Formula & Symmetry & Case & Method & Calculated band gap [eV] \\
\hline
SrAmTiO$_{4}$ & I4mm & - & HSE06 & 0.8 \\
BaTa$_{2}$S$_{6}$ & C2/m & (100)-plane biaxial strain: +2%, cell clamped out of plane & PBEsol & 1.1 \\
Cd$_{2}$OTe & I$\bar{4}$2d & - & HSE06 & 0.4 \\
Y$_{4}$Ge$_{5}$Si$_{2}$ & P2/m & - & r2SCAN & 0.0 \\
Ba2CaSbBr2Cl & P4/mmm & - & HISS & 1.9 \\
BaSr$_{3}$S$_{4}$ & P4/mmm & - & PBEsol & 2.1 \\
Ca$_{2}$ZnSi & Amm2 & - & r2SCAN & 0.0 \\
CsHgTe & Immm & - & HSE06 & 1.0 \\
In$_{2}$Ga$_{2}$S$_{3}$Se & Cm & - & rVV10 & 0.5 \\
FeRuCuAl$_{3}$ & I4/mmm & - & LDA & 0.0 \\
C$_{6}$H$_{12}$O$_{2}$ & P$\bar{1}$ & - & rVV10 & 5.1 \\
FrScSe$_{2}$ & R$\bar{3}$m & - & HISS & 2.6 \\